First-principles data

Within AM05, MAX-phase Ta2GaC is found to have a unit cell volume of 111.9 Å³, a number of atoms in the cell of 8 and a volume per atom of 13.98 Å³.
Within PBE, CdZn4S5 [R3m] is found to have a unit cell volume (hexagonal axes) of 638.9 Å³ and a number of atoms in the cell of 30.
Within HSE06+D3, LaGaTe2 [R-3m] is found to have a unit cell volume (hexagonal axes, 12 atoms) of 406.9 Å³.
Within r²SCAN, Sn2Si5C [I-4] is found to have a unit cell volume of 317.6 Å³ and a number of formula units Z of 2.